TiPSe in Immm, on the lattice of ZrPSe by DFT (PBEsol) -> lowest optical phonon at the zone centre (negative if imaginary) 117.9 cm⁻¹
CoPt<sub>3</sub>, (111)-oriented film, with a thickness of about 11 Å by PBEsol+DMFT -> largest lasting moment of a d shell in the paramagnet 1.810 μB, largest instantaneous moment of a d shell 2.001 μB
CuGeBiSe in R3m by DFT (r2SCAN) -> volume 25.8 Å³ per atom
Pb<sub>3</sub>Si<sub>3</sub>Sn<sub>2</sub> in Cmm2, -0.5% (001) biaxial strain by DFT (r2SCAN) -> volume 30.8 Å³ per atom
hexagonal F<sub>3</sub>MgRb in P6<sub>3</sub>/mmc, Ho at the Mg position, on the 2a site, fractional coordinates 0, 0, 0 by r2SCAN with HSE06 band edges -> zero phonon line (hole capture at charge 0) 8.36 eV, relaxation energy (hole capture at charge 0) 1.36 eV, mean phonon energy (hole capture at charge 0) 47 meV, lower bound on the Huang Rhys factor (hole capture at charge 0) 28.9, emission peak if radiative (hole capture at charge 0) 7.00 eV
Ga<sub>2</sub>Ir<sub>2</sub>MgMnTi<sub>2</sub> in P-4m2 by DFT (r2SCAN) -> mean spins with what they induce (Mn) 4.52 μB
Ir<sub>3</sub>La<sub>2</sub>Si<sub>4</sub>Ti in P-4m2 by DFT (r2SCAN) -> interband ε2 (0.5 eV) 62, interband ε2 (0.75 eV) 39, interband ε2 (1 eV) 25, interband ε2 (1.25 eV) 20, interband ε2 (1.5 eV) 25, interband ε2 (2 eV) 15
FeMoTa<sub>2</sub> in P4/mmm by DFT (r2SCAN) -> sizes of spin moments (with spin-orbit coupling, Fe) 1.50 μB
AuCoTa<sub>2</sub> in P4mm by DFT (r2SCAN) -> elastic constant (C11) 274 GPa, elastic constant (C12) 183 GPa, elastic constant (C13) 196 GPa, elastic constant (C33) 253 GPa, elastic constant (C44) 116 GPa, elastic constant (C66) 128 GPa
BiU in R-3m by DFT (PBEsol) -> electron phonon coupling lambda (carriers by spin, minority) 0.18, transport electron phonon coupling (carriers by spin, minority) 0.21
CuLi<sub>2</sub>S<sub>4</sub>Sb in Pc, -2% (001) biaxial strain by CHGNet 0.3.0 (machine-learned potential) -> energy relative to the unstrained cell 1.625 meV/atom, mean in-plane stress, positive in tension -0.586 GPa
LaOPTi in P4/nmm by DFT (r2SCAN) -> unscreened plasma energy of free electrons 2.88 eV, least unscreened plasma energy over polarisations 0.46 eV, lowest plasmon 5.13 eV, interband onset 0.37 eV, sunlight absorbed by an opaque piece 69 %, daylight through a 10 nm film 72 %
Rh5Pt2 in I4/mmm, (101) surface, 8.0 Å film by DFT (PBEsol) -> surface energy 2.69 J/m²
AgPd<sub>2</sub>Zn in Fm-3m, lattice parameters set to MgPd<sub>2</sub>Ag values by hybrid DFT (HSE06) -> computed band gap 0.00 eV
CHfN<sub>2</sub>Nb<sub>2</sub> in I4mm by optB88-vdW -> energy of formation -1.31 eV per atom
Ag<sub>2</sub>HgSe<sub>2</sub>SiTe<sub>2</sub> in C2, p-type transport by HSE06 + spin-orbit coupling -> Seebeck coefficient at 600 K (doping 1e+18 per cm³) 578 μV/K, Seebeck coefficient at 600 K (doping 1e+19 per cm³) 384 μV/K, Seebeck coefficient at 600 K (doping 1e+20 per cm³) 223 μV/K, Seebeck coefficient at 600 K (doping 1e+21 per cm³) 108 μV/K